ScSbS3 (Pnma) by HSE06+D3 => cell volume 397.0 Å³, number of formula units Z 4
Sc3LaO6 (R3) by HSE06 hybrid DFT => unit cell volume (hexagonal axes) 382.0 Å³, number of formula units Z 3